Calculated properties

Within r2SCAN with HSE06 band edges, Ca-site Y in zircon-type CaCrO4 (remark: further charges may be stable; Its formation energy is below zero at every Fermi level, so either the crystal takes up this defect in bulk, or a competing phase that would limit it isn't listed) is found to have an E_ZPL (hole capture, initial charge 0) of 2.57 eV, a d_FC (hole capture, initial charge state 0) of 0.79 eV, an average phonon energy for hole capture in charge state 0 of 81 meV, a Huang–Rhys factor (lower bound) for hole capture in the 0 charge state of 9.7, a crossing-point barrier for nonradiative multiphonon hole capture by the center in charge state 0 of 0.99 eV and a vertical emission energy for radiative hole capture by the 0 state of 1.77 eV.
An Ir vacancy in Ir1 O6 Y3 [R-3, no. 148] (Wyck. 3a, frac. coords. 0 0 0) was studied in r2SCAN with HSE06 band edges (remark: further charges may be stable), where its ZPL (e⁻ capture at q = -2) equals 2.34 eV, its lattice relaxation energy for electron capture by the -2 charge state equals 0.74 eV, its mean energy of the phonons coupled to electron capture by a center of charge -2 equals 70 meV, its lower limit of the Huang-Rhys parameter for electron capture at q = -2 equals 10.6, its classical barrier for nonradiative electron capture in the -2 charge state equals 0.85 eV and its emission peak energy for radiative electron capture in charge state -2 equals 1.59 eV.
Within r2SCAN with HSE06 band edges, O-site F in Cu2 O4 Sr1 [I4_1/a, no. 88] is found to have an E_ZPL (hole capture, initial charge 0) of 1.55 eV, a d_FC (hole capture, initial charge state 0) of 0.13 eV, a vertical emission energy for radiative hole capture by the 0 state of 1.42 eV and an emission bandwidth at 300 K for hole capture by a center of charge 0 of 0.20 eV.
Within r2SCAN with HSE06 band edges, O-site N in O9 P2 Ti2 [P-1, no. 2] (crystallographic site 2i, (x, y, z) = (0.1, 0.24, 0.21)) is found to have a ZPL (e⁻ capture at q = 0) of 2.67 eV, a lattice relaxation energy for electron capture by the 0 charge state of 1.25 eV, a mean energy of the phonons coupled to electron capture by a center of charge 0 of 85 meV, a lower limit of the Huang-Rhys parameter for electron capture at q = 0 of 14.7, a classical barrier for nonradiative electron capture in the 0 charge state of 0.40 eV and an emission peak energy for radiative electron capture in charge state 0 of 1.42 eV.